Crystal, Space group, System, Functional, Remark, Result
ScTiAu6, Pmm2, -, r2SCAN, -, theoretical band gap 0.00 eV
tetragonal GeO2(101)/La2Si2O7(001) heterojunction, -, -, r²SCAN+rVV10 with HSE06 band edges, -, valence offset (film less substrate) -0.28 eV; conduction offset (film less substrate) -3.47 eV
Ga3AlAs2Sb2, Pmm2, with the lattice vectors of Ga3AlP2Sb2, MACE-MPA-0 (machine-learned potential), -, lowest optical phonon at the zone centre (negative if imaginary) 52.08 cm⁻¹
ScTi2In, Cmcm, -, r2SCAN, -, magnon bandwidth 558 meV
CaGaAs, Pnma, -, r2SCAN, -, energy of formation -0.93 eV per atom
Ra2In2O5, Ima2, "interstitial O, in the growth that favours it most", r²SCAN with HSE06 band edges, further charges may be stable, formation energy with Fermi level in mid gap 0.93 eV
TiNb5C3, R3, -, PET-OMat-S (machine-learned potential), without LO-TO splitting, top optical phonon 634 cm⁻¹
Tl3Pr2TbS6, C2/m, -, HSE06, 4f levels left out, theoretical least direct gap 2.68 eV; theoretical band gap with spin-orbit coupling 2.16 eV; theoretical least direct gap with spin-orbit coupling 2.52 eV
GdBiO4, P2_1/c, -, r2SCAN, -, bulk modulus 129 GPa
PmSeCl, P21/m, -, r²SCAN+rVV10 shifted to the HSE06 gap, -, refractive index at 589 nm (perpendicular to the ab plane) 2.29; refractive index at 589 nm (along b) 2.37; refractive index at 589 nm (along a) 2.55
Ba3Cr2O8, R-3m, -, r²SCAN+D3, -, energy of formation -2.76 eV per atom
zinc-blende AlAs, F-43m, O-for-As substitution next to an Al vacancy (OAs–VAl), HSE06, -, net spin moment (charge +1) 1 μB; net spin moment (charge -1) 1 μB; net spin moment (charge -2) 0 μB
Ca4YPt5, P4/mmm, -, r2SCAN, -, absorption of a small sphere in water (400 to 700 nm) 30 μm²/μm³; absorption of a small sphere in water (700 to 1350 nm) 3.4 μm²/μm³
Pt3CuAl2, P4/mmm, with the lattice vectors of Rh3CuAl2, r2SCAN, -, mean distance to the nearest neighbour 2.546 Å; mean distance from the Pt site to its first shell of neighbours 2.646 Å
Ba3SrFe2Se9, P3m1, at 6 GPa, r2SCAN, not the ground state, theoretical band gap 0.00 eV
Ta2Ni2AlIn, P-4m2, -, r2SCAN, doubtful, hole mass (harmonic mean over directions) 0.166 m_e
Sn4Si4CGe7, Pm, "neutral Sn vacancy (VSn) (site 2 of 4), 32-site supercell, all Δμ = 0 relative to the elemental phases", PBEsol, -, defect formation energy 1.98 eV
Ba2MgBiAs, Cmc2_1, -, r²SCAN+rVV10, -, mean electron mass 0.22 electron masses
La2ZnO4, Pnma, -, r2SCAN, -, density 5.61 g/cm³; energy above competing phases 37 meV/atom; cohesive energy 6.02 eV/atom
Sc2NiIrAl4, Amm2, -, r2SCAN, -, colour CIELAB (L*) 77; colour CIELAB (a*) 1; colour CIELAB (b*) 4; colour CIELAB (C*) 4
Ac6Si2O3N6, P-1, -, r²SCAN+rVV10, -, net moment 0.00 μB per atom
Ta2CoIrSn2, Pm, -, r2SCAN, -, elastic constant (C44) 89.7 GPa; elastic constant (C55) 89.8 GPa; elastic constant (C66) 84.1 GPa; elastic constant (C15) 2.9 GPa; elastic constant (C25) -0.2 GPa; elastic constant (C35) 1.1 GPa
orthorhombic IrF6, -, -, r²SCAN+rVV10, -, cohesive energy with spin-orbit coupling 3.40 eV/atom
KNa2CeCl8, P2/m, -, r²SCAN+rVV10, -, electron density of states mass 5.2 m_e; effective density of conduction states at 300 K 2.9e+20 per cm³; distance to the next conduction band of its spin 0.32 eV; hole mass 0.39 m_e; hole density of states mass 4.4 m_e; effective density of valence states at 300 K 2.3e+20 per cm³